Calculated properties

crystal & space group & method & minimum spin-conserving direct band gap (HSE06+G0W0) [eV] & spin splitting of the conduction band edge (HSE06+G0W0) [eV] & bandgap from single-shot GW on top of HSE06 [eV] & energy separation between spin-up and spin-down valence band maxima from one-shot GW on HSE06 [eV] \\
\hline
NiTeO3 & Pnma & G0W0@HSE06 & 4.84 & 0.00 & 4.84 & 0.00 \\